When Ti2S2SeTe (space group No. 156) is calculated with rVV10, the cell volume is 133.3 Å³ and the number of atoms in the cell is 6.
We ran GFN1-xTB (tight binding) on ZrSe2 (space group No. 137) and found that its cell volume is 143.1 Å³ and its number of atoms in the cell is 6.